First-principles data

Compound & Symmetry & System & Method & Remark & Result \\
\hline
Pt$_3$Ge (112) contact on TmOI (001) & - & - & r²SCAN+rVV10 with HSE06 band edges & this method failed a lab check: a barrier's change between two metals on one substrate; 4f levels left out & n-SBH 1.37 eV; p-SBH 2.64 eV \\
TaNb3Ru2 & Cmmm & - & r2SCAN & - & reflectance at a wavelength of 450 nm 61 %; reflectance at a wavelength of 550 nm 66 %; reflectance at a wavelength of 633 nm 67 %; reflectance at a wavelength of 650 nm 67 % \\
LiCd$_2$ScTe$_4$ & I$\bar{4}$2m & - & r2SCAN & - & elastic modulus C$_{33}$ 39.98 GPa; elastic modulus C$_{44}$ 12.88 GPa; VRH Poisson's ratio 0.360; polycrystalline P-wave velocity 3.091 km/s; S-wave velocity of the polycrystalline material 1.446 km/s; θ$_D$ from the mean sound velocity 149.3 K \\
FeRh$_4$ZnGa$_2$ & P4/mmm & - & r2SCAN & - & bulk modulus B$_0$ 214 GPa \\
Hg$_2$SiTe$_4$ & I$\bar{4}$ & at 300 K & r²SCAN+rVV10 & - & lattice contribution to the thermal conductivity 1.2 W/mK; k$_L$ (no isotope scattering) 1.2 W/mK; lattice thermal conductivity of a polycrystal with 100 nm grains 0.65 W/mK; lattice thermal diffusivity 0.94 mm²/s; heat capacity at constant volume (C$_v$) 1.24 MJ/(m³ K); anharmonic linewidth/frequency (heat-capacity-weighted, %) 3.1 \\
Sr3Ir2O9 & R-3c & - & r2SCAN & - & splitting between the top valence band and the next same-spin band 0.00 eV \\
SiGe (001) contacted by Yb & - & - & r²SCAN with HSE06 band edges & this method failed a lab check: a barrier's change between two nitrides or other such compounds on Si or Ge & n-SBH 0.265 eV; p-SBH 0.769 eV \\
Sm$_3$FeAlS$_7$ & P6$_3$ & - & r2SCAN & 4f moments left out & largest local moment 3.34 μB; spontaneous magnetization 0.00 T; energy change from FM to the most stable non-FM ordering -56 meV per magnetic atom \\
RbAuGa$_2$Br$_8$ & P$\bar{3}$ & - & r²SCAN+rVV10 & - & E_above_hull 50 meV atom⁻¹; cohesive energy per atom 2.84 eV atom⁻¹; ρ$_{calc}$ 4.74 g/cc; formation energy per atom including spin-orbit coupling -0.947 eV atom⁻¹ \\
amorphous S$_{43}$Ge$_{29}$Sb$_{28}$ & - & - & r²SCAN+rVV10 & a learned potential made the glass & volumetric mass density 4.335 g/cc; elastic modulus 31.243 GPa; ⟨CN⟩ 2.910; mean bond length 2.490 angstrom; energy of formation -0.116 eV atom⁻¹ \\
Fr$_2$Pb$_2$Ge$_2$O$_7$ & P$\bar{3}$m1 & - & r²SCAN shifted to the HSE06 gap & - & direct optical absorption onset E$_{onset}$ at 1 μm⁻¹ 4.52 eV; computed absorption onset relative to the band gap 0.10 eV; direct optical absorption onset E$_{onset}$ at 10 μm⁻¹ 4.61 eV; linear absorption coefficient (direct transitions, 589 nm) 0.00 per μm; ideal solar conversion efficiency of a 0.5 micron thick PV cell without phonon-assisted absorption 0.0 % \\
HfTi$_6$Sn$_4$ & P$\bar{6}$m2 & - & r2SCAN & - & largest local moment 1.04 μB; spontaneous magnetization 0.00 T; magnitude of the spin polarization at the Fermi level 0.00 % \\
NiSb$_2$F$_8$ & C2/c & - & r²SCAN+U & - & largest on-site spin moment (sphere-integrated) 1.75 μB \\
Rb$_3$Na$_2$IrO$_6$ & C2/m & - & r2SCAN & - & maximum ρλ over the transport axes 107 ×10⁻¹⁶ Ω m²; spin polarization P of the electric current 100 % \\
wurtzite magnesium selenide & P6$_3$mc & Zr-for-Mg substitution (Zr$_{Mg}$), 1 in 36 & PBEsol & doubtful: the moment doesn't fit the electron count, so bands are partly filled on this k-mesh & total magnetization of the cell 1.75 μB; largest local magnetic moment (spin contribution) 0.946 μB \\
Ni3Pd5 & P4/mmm & - & the RPA on a reaction (on r²SCAN's orbitals) & - & energy to give off solid Ni by the RPA -0.04 eV per Ni atom \\